DFT results

Q: What does PBEsol give for Al2WMo (Fm-3m)?
A: The cell volume V is 238.5 Å³, the number of formula units Z is 4 and the volume per atom is 14.91 Å³.

Task: estimate the LAK result for wurtzite-derived Zn2PN3.
Answer: unit cell volume (24 atoms) 258.0 Å³

Task: estimate the r2SCAN result for TaTi2C3 (P4/nmm).
Answer: cell volume 126.2 Å³, number of atoms in the cell 12 and volume per atom 10.51 Å³

Task: estimate the MACE-MPA-0 (machine-learned potential) result for AuBO2 (R-3m).
Answer: cell volume (hexagonal axes, 12 atoms) 107.4 Å³

Task: estimate the r2SCAN result for LaCo2GeN (Cmcm).
Answer: cell volume V 295.2 Å³ and number of atoms in the cell 20

Task: estimate the HSE06 result for BaSrZrS2Te2 (Cmcm).
Answer: volume of the conventional unit cell 857.6 Å³ and number of atoms in the cell 28

Task: estimate the PBEsol result for Pb3ZnSnS5 (I4mm).
Answer: volume of the unit cell 480.0 Å³ and number of formula units Z 2

Task: estimate the PBEsol result for PuSb (plutonium monoantimonide) (P63/mmc).
Answer: cell volume (Z = 2) 120.0 Å³

Q: What does PBE give for WP (tungsten phosphide) (P-6m2)?
A: The conventional cell volume (2 atoms) is 29.28 Å³.

Task: estimate the r²SCAN+rVV10 result for Rb3NpPu3S8 (R-3m).
Answer: unit cell volume (hexagonal axes, 45 atoms) 1347 Å³

Q: What does rSCAN give for V2W3N5 (P-6m2)?
A: The cell volume V is 95.12 Å³ and the number of atoms in the cell is 10.

Q: What does r²SCAN+rVV10 give for Ir2SbAsTe2 (P21)?
A: The unit cell volume is 251.3 Å³, the number of formula units Z is 2 and the volume per atom is 20.94 Å³.

Task: estimate the r2SCAN result for Fe3CuSb12 (R-3).
Answer: conventional cell volume (hexagonal axes) 1154 Å³ and number of atoms in the cell 48

Q: What does r2SCAN give for Sr2TiO4 (strontium orthotitanate) (Pbam)?
A: The unit cell volume (Z = 2) is 192.9 Å³ and the volume per atom is 13.78 Å³.

Q: What does optB88-vdW give for copper aluminate spinel?
A: The conventional cell volume is 539.3 Å³ and the number of atoms in the cell is 56.

Task: estimate the r2SCAN result for Ti2TcO6 (P21/c).
Answer: volume of the unit cell 189.2 Å³, number of formula units Z 2 and volume per atom 10.51 Å³